{"formula": "La6C2NS3", "sg": "C2/m, No. 12", "xc": "DFT-r2SCAN", "volume-normalized absorption cross section of a small nanosphere in water (400–700 nm) [μm²/μm³]": 9.8, "volume-normalized absorption cross section of a small nanosphere in water (700–1350 nm) [μm²/μm³]": 7.1}
{"formula": "Cu6ThO8 (copper thorium oxide)", "sg": "Fm-3m, No. 225", "xc": "r2SCAN+U", "computed band gap [eV]": 1.09}